DFT results

| Crystal | Symmetry | System | Method | Remark | Result |
|---|---|---|---|---|---|
| NiV2O6 | P-1 | - | r²SCAN+U, with HSE06's ε∞ | - | highest vibration at Γ, with the longitudinal shift 1038 cm⁻¹; static birefringence 1.07 |
| SnMg3Se2Te2 | No. 160 | (11-20)-plane biaxial strain: +1.2% | DFT (r2SCAN) | - | volume 25.4 Å³ per atom |
| ZrK2Si3O9 | No. 176 | N_O center, lattice site 6h, frac. coords 0.48 0.39 0.25, in the growth limit where the defect forms most readily | r²SCAN with HSE06 band edges | further charges may be stable | formation energy with Fermi level in mid gap 1.62 eV |
| VAl2GaO6 | No. 146 | - | r²SCAN+U | - | rms displacement along one axis at 0 K (Ga) 0.035 Å; rms displacement along one axis at 0 K (Al) 0.042 Å; rms displacement along one axis at 0 K (V) 0.036 Å; rms displacement along one axis at 0 K (O) 0.049 Å |
| WTeO6 | R-3 | - | DFT (r2SCAN) | - | energy above hull 22 meV/atom; cohesive energy 5.01 eV/atom; density 6.95 g/cm³; formation energy with spin-orbit coupling -1.584 eV/atom |
| PbSe3 | No. 11 | - | r²SCAN+rVV10 and r²SCAN | - | electron Frohlich coupling 0.448; electron polaron binding 6.6 meV; electron polaron mass 0.25 m_e; mean longitudinal polar phonon 15 meV |
| Zn4Rh5Sc | No. 123 | - | DFT (r2SCAN) | - | states at the Fermi level 0.41 per eV per atom |
| Ni4TiZr2Sb4 | No. 6 | - | DFT (r2SCAN) | - | plasma frequency 1.49 eV; rms Fermi velocity 2.04 ×10⁵ m/s; resistivity times mean free path 48.3 ×10⁻¹⁶ Ω m²; lowest plasma frequency 0.68 eV; highest plasma frequency 2.30 eV; resistivity times mean free path along best axis 21.1 ×10⁻¹⁶ Ω m² |